| Compound | Symmetry | Method | Cell volume V (hexagonal axes, Z = 3) [Å³] | Volume per atom [Å³] |
|---|---|---|---|---|
| LiAlSe2 (lithium aluminum diselenide) | R-3m | LDA | 214.5 | 17.88 |